First-principles data

Compound  Theory  d_min (film–substrate) [Å]  Interface dipole [eV]
Fm-3m Pt(110) on Cc Cu2SnS3(010)  r²SCAN+rVV10  2.28  0.618